DFT (PBEsol) run on antiperovskite Mn3RhN finished: current-weighted average electron MFP ⟨ℓ⟩ at 300 K = 3.6 nm, current spin polarisation magnitude abs(P) = 0.0 %
DFT (PBEsol) run on Co2Al3 (I4/mmm) finished: current-weighted average electron MFP ⟨ℓ⟩ at 300 K = 10 nm, current spin polarisation magnitude abs(P) = 0.0 %
DFT (PBEsol) run on LaCo2GeP (I4mm) finished: current-weighted average electron MFP ⟨ℓ⟩ at 300 K = 6.0 nm, current spin polarization (majority spin positive) = -14 %
DFT (PBEsol) run on B2 MnNi (Pm-3m) finished: current-weighted average electron MFP ⟨ℓ⟩ at 300 K = 61 nm, current spin polarization (majority spin positive) = 83 %